DFT results

Calculations on C18H12ClN2O2Rh in P-1 with r2SCAN+rVV10 yield a Vzz at the Rh nucleus of -12.9 ×10²¹ V/m², an EFG asymmetry parameter η at the Rh site of 0.28, a Vzz at the Cl nucleus of 14.2 ×10²¹ V/m², an EFG asymmetry parameter η at the Cl site of 0.29, a size of the Cl NMR quadrupolar coupling CQ of 28.0 MHz and a highest NQR transition frequency for Cl of 14.2 MHz.
With DFT-r2SCAN, we obtain for lithium protactinium uranium selenide (Li3Pa3USe8) in R-3m a Vzz at the Li nucleus of 0.01 ×10²¹ V/m².